Al3AuTi2 (R-3m) was studied in DFT (r2SCAN), where its magnetic moment equals 1.6 μB/formula unit.
Within DFT (r2SCAN), Ni2DyB2 (I4/mmm) (remark: 4f moments left out; the magnetic order is undecided) is found to have a net moment per formula unit of 0.62 μB.